1. TaZn3 (P63/mmc), (0001) surface, 6.7 Å film: r²SCAN+SOC electronic DOS in a window of about ±0.2 eV centered on the Fermi energy 0.911 states/eV per atom
2. β-polonium: HSE03 electronic DOS in a window of about ±0.2 eV centered on the Fermi energy 0.540 states/eV per atom, average Fermi velocity 17.33 10⁵ m/s
3. NiCu4Al2 (R-3m, #166), +2.4% uniaxial strain along [11-20]: DFT (r2SCAN) electronic DOS in a window of about ±0.2 eV centered on the Fermi energy 0.356 states/eV per atom, E_strain 2.096 meV per atom, uniaxial stress σ (positive in tension) 2.461 GPa
4. LaTiP2 (R-3m, #166), on the lattice of LaScP2: hybrid DFT (HSE06) electronic DOS in a window of about ±0.2 eV centered on the Fermi energy 0.434 states/eV per atom
5. ZrNiGe (P63mc): MS-B86bl electronic DOS in a window of about ±0.2 eV centered on the Fermi energy 0.264 states/eV per atom
6. MgSc3Pd2 (P4/mmm): hybrid DFT (HSE06) electronic DOS in a window of about ±0.2 eV centered on the Fermi energy 0.521 states/eV per atom
7. Cu3Ni (Fm-3m, #225), on the lattice of Cu3Al: OFR2 electronic DOS in a window of about ±0.2 eV centered on the Fermi energy 0.449 states/eV per atom, average Fermi velocity 5.492 10⁵ m/s, highest spin moment of any atom 0.000 μ_B
8. LaScPtFeZn4 (Amm2, #38): DFT (r2SCAN) electronic DOS in a window of about ±0.2 eV centered on the Fermi energy 0.595 states/eV per atom, spin polarisation of the electronic states near the Fermi level -16.73 %, highest spin moment of any atom 2.671 μ_B
9. BaFe2C2 (I4/mmm, #139), +3% biaxial strain in the (001) plane: LDA (VWN) electronic DOS in a window of about ±0.2 eV centered on the Fermi energy 0.509 states/eV per atom
10. AuAg2Sn4(001) slab (C2/m, #12), 16.6 Å film: MS-PBEl electronic DOS in a window of about ±0.2 eV centered on the Fermi energy 0.402 states/eV per atom
11. CaRhSiN(100) slab (P4/nmm, #129), 3.9 Å film: GAM (remark: doubtful) electronic DOS in a window of about ±0.2 eV centered on the Fermi energy 0.175 states/eV per atom
12. Ag4RhCu (I422, #97): DFT-PBEsol electronic DOS in a window of about ±0.2 eV centered on the Fermi energy 0.482 states/eV per atom
13. Sr3GaO (Pm-3m, #221): optB88-vdW electronic DOS in a window of about ±0.2 eV centered on the Fermi energy 1.006 states/eV per atom
14. Ru3CN2 (Amm2, #38): DFT-PBEsol electronic DOS in a window of about ±0.2 eV centered on the Fermi energy 0.688 states/eV per atom
15. TaSnSe2 (P-6m2, #187), -2.25% uniaxial strain along [1-100], other dimensions held: DFT-PBEsol electronic DOS in a window of about ±0.2 eV centered on the Fermi energy 0.386 states/eV per atom, average Fermi velocity 5.156 10⁵ m/s, E_strain 5.274 meV per atom, uniaxial stress σ (positive in tension) -3.380 GPa
16. infinite-layer CaCuO2, +3.6% shear strain between [001] and [100]: hybrid DFT (HSE06) electronic DOS in a window of about ±0.2 eV centered on the Fermi energy 0.139 states/eV per atom, E_strain 1.692 meV per atom, shear stress 1.294 GPa